First-principles data

- Sc2MgIr4In (P4/mmm, tetragonal): DFT-r2SCAN highest phonon energy 43 meV
- ZrCoAs (Pnma, orthorhombic): DFT-r2SCAN electrons per atom (filled shells, As 4p) 3.7, band centre from the Fermi level (filled shells, As 4p) -4.96 eV
- GaSe (C2/m), F on Se's site, site 4i at 0.34 0 0.94: r²SCAN+rVV10 with HSE06 band edges (remark: further charges may be stable) zero phonon line (hole capture at charge -1) 1.09 eV, relaxation energy (hole capture at charge -1) 0.69 eV
- YFeRu (Imma, orthorhombic): DFT-r2SCAN states at the Fermi level per eV per atom of its element (Y 4d) 0.45, states at the Fermi level per eV per atom of its element (Fe 3d) 0.68, states at the Fermi level per eV per atom of its element (Ru 4d) 0.73
- Y2CoGa (P2_1/m, monoclinic): DFT-r2SCAN electrons per atom (filled shells, Y 4d) 2.0, band centre from the Fermi level (filled shells, Y 4d) -1.62 eV, electrons per atom (filled shells, Co 3d) 7.8, band centre from the Fermi level (filled shells, Co 3d) -1.90 eV, electrons per atom (filled shells, Ga 4s) 1.3, band centre from the Fermi level (filled shells, Ga 4s) -6.38 eV
- melt-quenched amorphous B57N31H12 (at.%, 2.640 g/cm3): r²SCAN+rVV10 (remark: a learned potential made the glass; this method failed its lab check; its conductivities tend to be low) Allen-Feldman thermal conductivity (600 K) 2.78 W/(m K)
- Y5InSi2 (I4/mcm, tetragonal): DFT-r2SCAN electrons per atom (filled shells, Si 3p) 3.1, band centre from the Fermi level (filled shells, Si 3p) -2.36 eV
- Ca3SeS2 (P-3m1, trigonal): DFT-r2SCAN electron mass (in the ab plane) 0.42 m_e, electron mass (along c) 0.43 m_e
- K4CuZn3F12 (Im-3m, cubic): DFT-r2SCAN energy above hull 11 meV/atom, cohesive energy 3.83 eV/atom, density 4.04 g/cm³
- BaBiO(BO3) (Pnma): DFT-r2SCAN calculated Kane energy of the transition across the least direct gap 0.22 eV
- C9H10NO9Tb (P-1): r²SCAN+rVV10 hole mass (at 10° from b) 44 m_e
- monoclinic zirconium oxide, species: Mg, start: crystal: DFT-r2SCAN energy given off on taking up solid Mg 0.53 eV per Mg atom, mass that the first step takes up as Mg 19.7 %
- ZrSb (P6_3/mmc, hexagonal): r²SCAN+rVV10 interband ε2 (3 eV) 13, interband ε2 (5 eV) 8.6
- InGaN2 (Pmc21), (110) surface, ending in InGaN2 over InGaN2: DFT-r2SCAN tensile surface stress averaged over directions -0.9 N/m
- K2LaPaS4 (P2/m): r²SCAN+rVV10 sizes of spin moments (with spin-orbit coupling, Pa) 1.14 μB
- spinel Co3O4(100)/rhombohedral LiCoO2(10-14) junction: r²SCAN+rVV10 work of separation 2.11 J/m², shortest distance across 1.84 Å, interface dipole 0.829 eV